At the r2SCAN level, TmNi3Ga2 (space group P6/mmm) shows an absorptive part of the interband relative permittivity at 3 eV of 11 and an absorptive part of the interband relative permittivity at 5 eV of 7.5.
According to r2SCAN+D3, amorphous Ge21As13Se66 (remark: a learned potential made the glass) has a ΔE_form of -0.134 eV/atom.
At the r2SCAN level, CsCuF6 (space group R-3) (+0.5% biaxial strain in the (10-10) plane) (remark: doubtful) shows an electron effective mass m* of 3.84 mₑ.
According to r2SCAN+rVV10, the MgNi2Bi4 (023) surface (space group Cmcm) (outermost layer Bi, subsurface Bi, MgBi, Ni and NiBi) has a Bi surface-atom displacement along the outward normal, referenced to the slab center of -0.23 Å.